## GST (P-1, no. 2)
PET-OMat-S (machine-learned potential) results
unit cell volume (Z = 1): 288.7 Å³

## Ga2GeSe (I-42d)
r2SCAN+rVV10 results
volume of the conventional unit cell (16 atoms): 375.2 Å³
volume per atom: 23.45 Å³

## Zr2TiAu (P4/mmm)
DFT (PBEsol) results
volume of the conventional unit cell: 77.46 Å³
number of formula units Z: 1

## alpha-SrSiO3 (C2/c)
HSEsol results
volume of the conventional unit cell (60 atoms): 873.0 Å³

## Nb7Co6Au8Sn7 (Amm2, no. 38)
r2SCAN+rVV10 results
unit cell volume: 975.5 Å³
number of formula units Z: 2
volume per atom: 17.42 Å³

## Cs2PbSnCl6 (Fm-3m, no. 225)
r2SCAN meta-GGA results
unit cell volume (40 atoms): 1417 Å³

## Ta2MoSi6 (C222, no. 21)
DFT (PBE) results
volume of the unit cell (18 atoms): 258.3 Å³

## SrTl2Sb2 (R-3m)
DFT (PBEsol) results
unit cell volume (hexagonal axes): 523.5 Å³
number of formula units Z: 3
volume per atom: 34.90 Å³

## NaCl-type holmium bismuthide
r2SCAN+rVV10 results
unit cell volume: 243.8 Å³
number of formula units Z: 4
volume per atom: 30.48 Å³

## C40 vanadium disilicide
PET-OMat-S (machine-learned potential) results
volume of the conventional unit cell: 115.3 Å³
number of formula units Z: 3

## C18H18Cl2F4N2Pd (P-1, no. 2)
r2SCAN+rVV10 results
volume of the conventional unit cell (45 atoms): 463.0 Å³
volume per atom: 10.29 Å³

## Nb2V4Si5 (Ibam, no. 72)
r2SCAN meta-GGA results
unit-cell volume: 598.0 Å³
number of atoms in the cell: 44

## AlBAs2 (R3m, no. 160)
PET-MAD-S 1.6 (machine-learned potential) results
cell volume V (hexagonal axes): 436.5 Å³
number of formula units Z: 6

## InAlN2 (P-6m2, no. 187)
PET-OMAD-S (machine-learned potential) results
cell volume (4 atoms): 50.25 Å³
volume per atom: 12.56 Å³

## SrAuIn (Pnma)
r2SCAN meta-GGA results
volume of the conventional unit cell (12 atoms): 315.7 Å³

## Cs2SeBr3I3 (R3m)
DFT (PBEsol) results
cell volume V (hexagonal axes): 1018 Å³
number of atoms in the cell: 27

## Ag2S3 (R-3m, no. 166)
DFT-LDA results
volume of the conventional unit cell (hexagonal axes, Z = 3): 252.8 Å³
volume per atom: 16.85 Å³

## MgHg4Te5 (R3m, no. 160)
HSE06 hybrid DFT results
volume of the conventional unit cell (hexagonal axes): 1050 Å³
number of atoms in the cell: 30
volume per atom: 34.99 Å³

## TaVN2 (Pmm2)
HSE06 hybrid DFT results
volume of the conventional unit cell (4 atoms): 38.29 Å³
volume per atom: 9.571 Å³

## BiSb3Te6 (R3m, no. 160)
PET-OMat-S+D3(BJ) (machine-learned potential) results
volume of the unit cell (hexagonal axes, 30 atoms): 973.6 Å³
volume per atom: 32.45 Å³

## K2MgB4N4H20 (I41/a, no. 88)
r2SCAN meta-GGA results
unit cell volume (124 atoms): 1219 Å³

## Sr2CoAsO6 (I4/m, no. 87)
r2SCAN meta-GGA results
remark: not the ground state
conventional cell volume: 229.3 Å³
number of formula units Z: 2

## Y2ScInSb4 (I-4m2, no. 119)
r2SCAN meta-GGA results
conventional cell volume (Z = 2): 464.3 Å³
volume per atom: 29.02 Å³

## VMn7N2 (P4/mmm, no. 123)
MACE-MPA-0 (machine-learned potential) results
unit cell volume: 107.3 Å³
number of formula units Z: 1

## La2AlSi2 (Immm)
r2SCAN+SOC results
unit cell volume (Z = 2): 235.8 Å³

## BiPOS2 (P4/nmm)
r2SCAN+D3(BJ) results
volume of the conventional unit cell: 180.2 Å³
number of atoms in the cell: 10

## MgY2Ge2 (P4/mbm, no. 127)
DFT (PBEsol) results
cell volume: 217.2 Å³
number of atoms in the cell: 10

## Au2CuAl (P4/mmm)
LAK results
unit cell volume (Z = 1): 64.01 Å³
volume per atom: 16.00 Å³

## marcasite iron ditelluride (Pnnm, no. 58)
DFT (PBEsol) results
cell volume: 126.0 Å³
number of formula units Z: 2
volume per atom: 20.99 Å³

## CaCo2Mn4O12 (C2, no. 5)
r2SCAN+U+rVV10 results
cell volume V (Z = 2): 414.2 Å³

## Ta4Rh3 (P6/mmm, no. 191)
TPSS results
cell volume V (7 atoms): 113.3 Å³

## HfSnO4 (P-3m1, no. 164)
PBE+D3(BJ) results
volume of the unit cell (Z = 1): 83.13 Å³